First-principles data

formula & symmetry & functional & result \\
\hline
CoRhPd4 & C2/m & r²SCAN & Js 0.67 T; spin polarization at EF -65 % \\
Cu2AuCl6 & C2/c & r2SCAN+U+rVV10 & Js 0.057 T; spin polarization at EF -100 % \\
triclinic C5H18N2O21Se6V3 & No. 1 & r2SCAN+U+rVV10 & Js 0.060 T \\
Cs5Fe3O6 & P212121 & r2SCAN+U & Js 0.11 T \\
Ba12Pd6Ag & Im-3 & r²SCAN & Js 0.041 T; spin polarization at EF 4 % \\
monoclinic Pd2VSe6 & No. 12 & r2SCAN+rVV10 & Js 0.10 T; spin polarization at EF 57 % \\
monoclinic LiNpClF4 & No. 12 & r2SCAN+U & Js 0.29 T \\
tetragonal Y3ZrIn4 & No. 123 & r²SCAN & Js 0.044 T; spin polarization at EF -14 % \\
tetragonal Cs3VCl7 & No. 127 & r2SCAN+U+rVV10 & Js 0.034 T \\
orthorhombic MnFeAs & No. 62 & r²SCAN & Js 0.51 T; spin polarization at EF 5 % \\
tetragonal LaCe3B24 & No. 123 & r²SCAN & Js 0.14 T \\
trigonal KMnNpO6 & No. 149 & r2SCAN+U & Js 0.25 T \\